Computed values

Rb₃SmEr₂S₆ [C2/m] / r2SCAN+rVV10 (remark: 4f levels left out) / formation energy relative to the convex hull: 3 meV/atom / theoretical density: 4.80 g/cc
InAu2Sb [R-3m] / PET-OMat-S (machine-learned potential) (remark: doubtful: it relaxed to a cell whose proportions differ from the given one's by over 8%) / wavenumber of the lowest-lying optical phonon at the Brillouin zone centre (negative if imaginary): 72.15 cm-1